{"formula": "GaAlAsSb", "sg": "Cm, monoclinic", "xc": "LDA", "unit cell volume [Å³]": 406.3, "number of formula units Z": 4}
{"formula": "Ti4AlSnC2", "sg": "P-6m2, hexagonal", "xc": "r²SCAN", "unit cell volume (8 atoms) [Å³]": 115.2}